Calculated properties

r2SCAN meta-GGA run on tetragonal HfAu4 [I4/m] finished: colour CIELAB (L*) = 80, colour CIELAB (a*) = 2, colour CIELAB (b*) = 5, colour CIELAB (C*) = 5
r2SCAN meta-GGA run on tetragonal Y2MgGa2 [P4/mbm] finished: colour CIELAB (L*) = 74, colour CIELAB (a*) = -3, colour CIELAB (b*) = 1, colour CIELAB (C*) = 3